r²SCAN+rVV10 predicts that the CsCl-type TiRe(110)/monoclinic Al$_{2}$O$_{3}$(100) interface has a shortest distance across of 2.26 Å and an interface dipole of 1.43 eV.

r²SCAN+rVV10 gives the 3C-Ag(100)/NaCl-type NaI(100) interface a shortest distance across of 3.08 Å and an interface dipole of 0.954 eV.

r²SCAN+rVV10 predicts that the face-centered cubic Al(110)/rhombohedral AlF$_{3}$(10$\bar{1}$4) interface has a shortest distance across of 1.87 Å and an interface dipole of -1.91 eV.

r²SCAN+rVV10 predicts that Pnma TiSi(001) on F-43m BeTe(110) has a shortest distance across of 2.24 Å and an interface dipole of -0.30 eV.

r²SCAN+rVV10 gives the cubic BaO(100)/SiO$_{2}$(001) [P4$_{1}$2$_{1}$2] interface a shortest distance across of 1.59 Å.

r²SCAN+rVV10 gives the rhombohedral RbPrSe$_{2}$(0001)/cubic Si(111) interface, coincidence cell 2 a shortest distance across of 3.43 Å.

r²SCAN+rVV10 predicts that the TiSi$_{2}$(111) [Fddd]/anti-K2NiF4-type Ca$_{4}$Bi$_{2}$O(001) interface has a shortest distance across of 2.76 Å and an interface dipole of 1.01 eV.

r²SCAN+rVV10 predicts that the face-centered cubic Pd(111)/rhombohedral Bi$_{2}$Te$_{3}$(0001) interface has a shortest distance across of 2.56 Å.

r²SCAN+rVV10 gives the B35 CoSn(10$\bar{1}$0)/cubic BaSe(100) interface a shortest distance across of 2.47 Å and an interface dipole of 1.62 eV.

r²SCAN+rVV10 predicts that Fd-3m C(110) on F-43m YNiSb(110) has a shortest distance across of 2.09 Å.

r²SCAN+rVV10 predicts that the cubic V$_{3}$Sb(100)/monoclinic HfZrO$_{4}$(001) [ferroelectric hafnia (100)] interface has a shortest distance across of 1.91 Å and an interface dipole of -0.89 eV.

r²SCAN+rVV10 gives the body-centered cubic Nb(110)/orthorhombic SnS(100) interface a shortest distance across of 2.40 Å and an interface dipole of 0.466 eV.

r²SCAN+rVV10 gives the monoclinic Ni$_{3}$Sn$_{4}$(100)/cubic PrB$_{6}$(111) interface a shortest distance across of 1.93 Å.

r²SCAN+rVV10 predicts that the cubic Laves phase YRh$_{2}$(110)/γ-Sr$_{2}$GeSe$_{4}$(100) interface has a shortest distance across of 2.37 Å and an interface dipole of -0.0504 eV.

r²SCAN+rVV10 gives Fm-3m Al(111) on R-3m RbLuS2(10-14) a shortest distance across of 2.37 Å and an interface dipole of 1.30 eV.

r²SCAN+rVV10 predicts that the tetragonal CuAl$_{2}$(110)/cubic InAs(110) interface has a shortest distance across of 2.44 Å and an interface dipole of 0.28 eV.